Computed values

| formula | symmetry | theory | result |
|---|---|---|---|
| Rb2LiRhH6 | P-3m1 | r2SCAN+D3(BJ) | unit cell volume (Z = 1) 145.3 Å³ |
| Li$_2$Ba$_2$ZrS$_5$ | C2/m | PET-OMat-S (machine-learned potential) | cell volume 475.3 Å³; number of formula units Z 2 |
| TaSiICl$_7$ | Pm | r2SCAN+rVV10 | conventional cell volume (20 atoms) 569.0 Å³ |
| NaLiCs2S2 | C2/m | PET-OMAD-S (machine-learned potential) | volume of the unit cell 388.2 Å³; number of atoms in the cell 12; volume per atom 32.35 Å³ |
| Cs$_3$TaS$_4$ | Pnma | r2SCAN+rVV10 | conventional cell volume 1131 Å³; number of formula units Z 4; volume per atom 35.34 Å³ |
| GeO$_2$ | P6$_4$22 | GGA-PBE | unit cell volume (9 atoms) 151.5 Å³; volume per atom 16.83 Å³ |
| BaPbHf$_2$O$_6$ | Imm2 | SevenNet-l3i5 (machine-learned potential) | unit cell volume (20 atoms) 294.9 Å³ |
| Li$_5$AgAs$_2$ | I$\bar{4}$2d | r2SCAN+rVV10 | unit cell volume 468.5 Å³; number of atoms in the cell 32; volume per atom 14.64 Å³ |
| wurtzite-derived Mg$_2$PN$_3$ | - | SCAN+rVV10 | unit cell volume (Z = 4) 255.3 Å³ |
| LiAlAs2O7 | C2 | GGA-PBEsol | volume of the unit cell 240.0 Å³; number of formula units Z 2 |
| HfTi2Cu2NiAl3 | Amm2 | GGA-PBEsol | volume of the unit cell 264.8 Å³; number of formula units Z 2; volume per atom 14.71 Å³ |
| Sc$_2$Hf$_2$ZrPt$_5$ | Cmcm | r²SCAN | unit cell volume 749.6 Å³; number of atoms in the cell 40 |